{"formula": "YPd7Cu5", "sg": "No. 44", "xc": "r²SCAN", "electrons per atom (filled shells, Y 4d)": 1.8, "band centre from the Fermi level (filled shells, Y 4d) [eV]": -2.96, "electrons per atom (filled shells, Pd 4d)": 9.4, "band centre from the Fermi level (filled shells, Pd 4d) [eV]": -2.62, "electrons per atom (filled shells, Cu 3d)": 9.8, "band centre from the Fermi level (filled shells, Cu 3d) [eV]": -2.55}
{"formula": "NbCo4Ni", "sg": "No. 216", "xc": "r²SCAN", "electrons per atom (filled shells, Nb 4d)": 4.5, "band centre from the Fermi level (filled shells, Nb 4d) [eV]": -2.93, "electrons per atom (filled shells, Co 3d)": 7.7, "band centre from the Fermi level (filled shells, Co 3d) [eV]": -3.04, "electrons per atom (filled shells, Ni 3d)": 8.8, "band centre from the Fermi level (filled shells, Ni 3d) [eV]": -1.74}